First-principles data

| crystal | space group | case | method | remark | thermoelectric power at 600 K and a carrier density of 1e+18 cm⁻³ [μV K⁻¹] | thermoelectric power at 600 K and a carrier density of 1e+19 cm⁻³ [μV K⁻¹] | thermoelectric power at 600 K and a carrier density of 1e+20 cm⁻³ [μV K⁻¹] | thermoelectric power at 600 K and a carrier density of 1e+21 cm⁻³ [μV K⁻¹] |
|---|---|---|---|---|---|---|---|---|
| PbTi2O5 | Pmmn | electrons | r2SCAN + spin-orbit coupling | - | -699 | -501 | -303 | -108 |
| Li2Pd | P6/mmm | electrons | r2SCAN + spin-orbit coupling | The undoped crystal's own electrons and holes change the coefficient by 10 μV/K or more up to 10²¹ per cm³ at 300 K, up to 10²¹ at 600 K and up to 10²¹ at 900 K, and the second set's often at heavier doping and lower temperature too. Those values hang on the overlap, and on giving electrons and holes the same relaxation time. HSE06 gives these bands no gap | -7 | -7 | -7 | -7 |